DFT results

Crystal & Symmetry & Functional & RPA formation energy [eV per atom] & RPA atomization energy per atom [eV per atom] & observed \\
\hline
Al2 Se3 & #167 & the RPA on formation and cohesion (on r²SCAN's orbitals) & -1.01 & 3.72 & Al2 Se3 (phase not stated): formation enthalpy = -135.5 kcal/mol (298 K, combustion microbomb calorimetry), cohesive energy = 3.93 eV per atom (heats of formation) \\